Calculated properties

According to r²SCAN, tetragonal Zr2Pd2Ag (No. 127) has an E_hull of 40 meV atom⁻¹, a cohesive energy (E_coh) of 5.00 eV atom⁻¹, a density of states at the Fermi level of 0.77 per eV per atom, an unrenormalized Sommerfeld coefficient γ0 of 9.05 mJ/(mol K²) and a theoretical density of 8.90 g/cm^3.
According to r²SCAN, Zn2GeSiP4 (I-4) has a phonon entropy Sph(50 K) of 14.4 J/(mol K), a phonon entropy Sph(100 K) of 53.6 J/(mol K), a phonon entropy Sph(200 K) of 132.8 J/(mol K), a phonon entropy Sph(298 K) of 196.0 J/(mol K), a phonon entropy Sph(600 K) of 323.2 J/(mol K) and a phonon entropy Sph(1000 K) of 423.2 J/(mol K).